First-principles data

- gamma-TeO2: r2SCAN meta-GGA unit-cell volume 190.3 Å³, number of atoms in the cell 12
- GdZnTl (P63/mmc): SevenNet-0 (machine-learned potential) cell volume 144.1 Å³, number of atoms in the cell 6, volume per atom 24.01 Å³
- stishovite (SiO2) (P4_2/mnm, tetragonal): r2SCAN meta-GGA unit cell volume 46.74 Å³, number of formula units Z 2
- CsTlI2 (P4/mmm, tetragonal): r²SCAN+rVV10 cell volume (Z = 1) 165.4 Å³
- La2ScAlO6 (I4/m): DFT (PBE) unit cell volume (Z = 2) 245.0 Å³
- ZnGa3ON3 (Pmn21): r2SCAN meta-GGA unit cell volume 183.7 Å³, number of formula units Z 2, volume per atom 11.48 Å³
- MgLa3Y2 (P4/mmm, tetragonal): mBEEF unit cell volume (6 atoms) 203.1 Å³
- Ge2ZnO2Cl2 (C2/m, monoclinic): DFT-LDA conventional cell volume 225.6 Å³, number of atoms in the cell 14